Calculated properties

With PBE, we obtain for Hf2Ge (I4/mcm) a unit cell volume (12 atoms) of 233.9 Å³.

Calculations on In4AlPSb4 (R3m) with SOGGA yield a volume of the conventional unit cell (hexagonal axes, 30 atoms) of 938.0 Å³ and a volume per atom of 31.27 Å³.